La5ScIn6 (Immm) / r²SCAN / magnetic moment 0.00 μB/formula unit
cubic Sm<sub>2</sub>Rh<sub>6</sub>BC (Fm-3m) / PBEsol+SOC (remark: another spin order may be lower) / total magnetic moment per formula unit 9.76 μB